monoclinic KLiZnO₂ (C2/m)
functional: r2SCAN meta-GGA
energy separation ΔE to the next valence band: 0.00 eV

triclinic C₁₄H₁₂ClNO₂ (P-1)
functional: r2SCAN+rVV10
energy separation ΔE to the next valence band: 0.00 eV

triclinic C₁₆H₁₈OS (P-1)
functional: r2SCAN+rVV10
energy separation ΔE to the next valence band: 0.29 eV

tetragonal LiAgPdCl₆ (P4₂nm)
functional: r2SCAN meta-GGA
energy separation ΔE to the next valence band: 0.00 eV